Computed values

| Crystal | Symmetry | System | Functional | Remark | Result |
|---|---|---|---|---|---|
| PbTaNbO6 | P-31c | - | HSE | - | calculated energy band gap 3.47 eV |
| La3SiN4F | Pnma | - | r²SCAN | - | density-of-states mass of conduction electrons 1.6 m_0; effective density of states in the conduction band at room temperature 5e+19 cm⁻³; energy difference between the first and second conduction bands 0.17 eV; effective mass of a hole (m*$_h$) 1.7 m_0; m$_h$* (DOS) 4.8 m_0; effective valence band density of states (300 K) 2.6e+20 cm⁻³ |
| tetragonal YMnFeB$_2$ | I$\bar{4}$m2 | - | r²SCAN | - | R(450 nm) 44 %; R(550 nm) 44 %; R(633 nm) 49 %; R(650 nm) 49 % |
| CsCl-type LuIr | - | - | r²SCAN | - | volume-normalized absorption cross section of a small nanosphere in water (400–700 nm) 29 μm²/μm³; volume-normalized absorption cross section of a small nanosphere in water (700–1350 nm) 3.7 μm²/μm³ |
| triclinic CH$_3$F$_2$NOS | P$\bar{1}$ | at 2 gigapascals | r2SCAN+D3(BJ) | without LO-TO splitting | highest optical phonon frequency at Γ 3183 cm-1 |
| tetragonal YIn$_2$Al | P4/mmm | - | r²SCAN | - | CIELAB lightness L* 88; CIELAB a* -3; CIELAB b* 2; colour coordinate C* (CIELAB) 4 |
| amorphous InGeSeS (atomic ratio In:Ge:Se:S = 20:14:50:16) | - | - | r2SCAN+rVV10 | a learned potential made the glass; this method failed its lab check; its conductivities tend to be low | diffuson thermal conductivity (Allen-Feldman) at room temperature 0.168 W m⁻¹ K⁻¹; thermal diffusivity coefficient at room temperature 0.123 mm²/s |
| Rb4Nb2OS10 | Pca21 | - | r2SCAN+rVV10 | - | second-order elastic constant C$_{11}$ 35.5 GPa; second-order elastic constant C$_{12}$ 16.9 GPa; second-order elastic constant C$_{13}$ 13.9 GPa; second-order elastic constant C$_{22}$ 33.2 GPa; second-order elastic constant C$_{23}$ 13.1 GPa; second-order elastic constant C$_{33}$ 29.8 GPa |
| triclinic Lu$_2$V$_2$O$_7$ | P1 | - | r2SCAN+U | - | lattice vibrational free energy at 50 K 66 meV per atom; lattice vibrational free energy at 100 K 64 meV per atom; lattice vibrational free energy at 200 K 54 meV per atom; lattice vibrational free energy at 298 K 36 meV per atom; lattice vibrational free energy at 600 K -54 meV per atom; lattice vibrational free energy at 1000 K -229 meV per atom |
| α-SnO | - | substitutional Lu impurity at the Sn site (LuSn), 1 in every 16 substituted | r²SCAN | - | mean density of states in a window of roughly ±0.4 eV centred on E$_F$ 0.111 states/eV per atom |
| tetragonal Ta$_5$WMn$_4$ | P4/mmm | - | r²SCAN | - | CIELAB lightness L* 81; CIELAB a* 0.00; CIELAB b* 0.00; colour coordinate C* (CIELAB) 0.00 |
| MgCoZn2 | I4/mmm | - | r²SCAN | - | mean imaginary part of the interband dielectric function from 800 to 2500 nm 22 |